| Crystal | Symmetry | Method | Vibrational Helmholtz energy A_vib at 50 K [meV per atom] | Vibrational Helmholtz energy A_vib at 100 K [meV per atom] | Vibrational Helmholtz energy A_vib at 200 K [meV per atom] | Vibrational Helmholtz energy A_vib at 298 K [meV per atom] | Vibrational Helmholtz energy A_vib at 600 K [meV per atom] | Vibrational Helmholtz energy A_vib at 1000 K [meV per atom] |
|---|---|---|---|---|---|---|---|---|
| aluminum tungsten oxide (AlWO4) | #12 | r2SCAN+U | 83 | 82 | 77 | 66 | -1 | -144 |
| sodium lithium lanthanum phosphide (NaLi2LaP2) | #164 | r²SCAN | 43 | 40 | 27 | 4 | -108 | -315 |
| CmHCl2 | #160 | r2SCAN+rVV10 | 72 | 68 | 52 | 28 | -82 | -281 |
| K4HgP2 | R-3m | r2SCAN+rVV10 | 22 | 15 | -12 | -51 | -213 | -489 |
| Mg1 Na4 Se6 Si2 | #5 | r²SCAN | 32 | 27 | 7 | -24 | -162 | -404 |
| strontium calcium iridium oxide (SrCa3IrO6) | #5 | r²SCAN | 55 | 54 | 43 | 25 | -71 | -254 |
| PtS2 | Fd-3m | r²SCAN | 46 | 44 | 31 | 9 | -97 | -297 |
| barium silver tantalum oxide (Ba2AgTaO6) | #225 | r²SCAN | 50 | 47 | 34 | 11 | -98 | -300 |
| beta-K2Te2 | - | r2SCAN+rVV10 | 15 | 5 | -28 | -74 | -258 | -562 |
| ordered Mg0.5Cd0.5Te | #26 | r2SCAN+rVV10 | 22 | 15 | -13 | -52 | -215 | -492 |
| strontium silver germanide (SrAg2Ge2) | #139 | r²SCAN | 21 | 14 | -12 | -51 | -212 | -487 |
| BaY2Te4 | Cmcm | r2SCAN+rVV10 | 17 | 10 | -20 | -62 | -235 | -524 |
| Ca1 P2 S6 | #15 | r²SCAN | 48 | 45 | 30 | 5 | -109 | -317 |
| yttrium rhenium oxide (Y3ReO7) | #20 | r²SCAN | 63 | 61 | 51 | 34 | -55 | -230 |
| rhombohedral ErOF | - | r²SCAN | 55 | 53 | 42 | 23 | -74 | -260 |
| potassium protactinium fluoride (K2PaF7) | #15 | r²SCAN | 42 | 38 | 22 | -3 | -122 | -338 |
| Co1 Ni1 O12 P4 | #15 | r2SCAN+U | 97 | 96 | 89 | 76 | 6 | -138 |
| Ca2 Ga2 S3 Se2 | #164 | r2SCAN+rVV10 | 36 | 32 | 15 | -12 | -138 | -363 |
| C2 La1 Na1 O6 | #26 | r²SCAN | 99 | 97 | 88 | 71 | -9 | -166 |
| C10H8Cl2MnN2 | #50 | r2SCAN+rVV10 | 193 | 192 | 185 | 175 | 124 | 17 |
| CuZnRhO4 | Imma | r²SCAN | 67 | 66 | 58 | 43 | -38 | -202 |
| iron scandium iridium oxide (FeScIrO6) | #163 | r2SCAN+U | 69 | 68 | 60 | 46 | -34 | -196 |
| lead zirconium titanium oxide (Pb3ZrTi2O9) | #25 | r²SCAN | 55 | 51 | 37 | 14 | -94 | -293 |
| S4 Sc5 Si1 | #87 | r²SCAN | 43 | 41 | 29 | 7 | -100 | -302 |
| zirconium germanide (Zr5Ge3) | #193 | r²SCAN | 32 | 29 | 12 | -16 | -145 | -375 |
| yttrium copper oxide (YCuO3) | #57 | r²SCAN | 67 | 65 | 57 | 42 | -42 | -208 |
| copper titanium oxide (CuTiO3) | #2 | r²SCAN | 68 | 67 | 59 | 44 | -38 | -202 |
| TmCuW2O8 | P2/c | r²SCAN | 67 | 64 | 53 | 34 | -59 | -238 |
| Y-Ru-Al compound Y2Ru2Al | #71 | r²SCAN | 27 | 22 | 1 | -32 | -176 | -427 |
| As1 Ge1 P1 Zn1 | #24 | r²SCAN | 39 | 35 | 20 | -6 | -127 | -346 |
| matlockite-type BaBrF | #129 | r2SCAN+rVV10 | 25 | 20 | -4 | -39 | -189 | -448 |
| magnesium zinc beryllium oxide (MgZn2BeO4) | #121 | r²SCAN | 76 | 75 | 68 | 54 | -21 | -175 |